First-principles data

spinel Y<sub>2</sub>ZnSe<sub>4</sub>, interstitial Se
functional: r2SCAN+rVV10 with HSE06 band edges
(+2/+1) charge transition level above the VBM: 0.21 eV
(+2/+1) charge transition level below the CBM: 0.84 eV
(+1/0) charge transition level above the VBM: 0.36 eV
(+1/0) charge transition level below the CBM: 0.70 eV

zinc-blende BN, C on the B site complexed with O on the N site
functional: PBE0
(+2/+1) charge transition level above the VBM: 2.23 eV
(+1/0) charge transition level above the VBM: 4.55 eV
(0/-1) charge transition level above the VBM: 6.02 eV

wurtzite-stannite Cu2ZnGeS4 (Pmn2_1), Al_Ge
functional: DFT-HSE06
(0/-1) charge transition level above the VBM: 0.09 eV
(0/-1) charge transition level below the CBM: 1.68 eV

Dion–Jacobson layered perovskite CsBa<sub>2</sub>Ta<sub>3</sub>O<sub>10</sub>, Ba-on-Cs antisite
functional: DFT-HSE06
(+1/0) charge transition level above the VBM: 3.38 eV
(+1/0) charge transition level below the CBM: 0.00 eV

InSiTe3 (C2/m), N on Te's site, site 8j at 0.24 0.17 0.74
functional: DFT-HSE06
(+1/-1) charge transition level above the VBM: 0.79 eV
(+1/-1) charge transition level below the CBM: 0.30 eV

CdInPS (No. 160), S-on-P antisite
functional: r2SCAN+rVV10 with HSE06 band edges
(+1/0) charge transition level above the VBM: 1.56 eV
(+1/0) charge transition level below the CBM: 0.01 eV

ordered Mg<sub>0.2</sub>Cd<sub>0.8</sub>S (No. 82), N on the S site, Wyckoff position 8g (0.1, 0.81, 0.76)
functional: r2SCAN+rVV10 with HSE06 band edges
remark: further charges may be stable
(0/-1) charge transition level above the VBM: 0.81 eV
(0/-1) charge transition level below the CBM: 1.77 eV

RuAsTe (No. 14), O on the Te site
functional: r2SCAN with HSE06 band edges
remark: further charges may be stable
(+2/0) charge transition level above the VBM: 0.18 eV
(+2/0) charge transition level below the CBM: 1.45 eV
(0/-1) charge transition level above the VBM: 1.35 eV
(0/-1) charge transition level below the CBM: 0.29 eV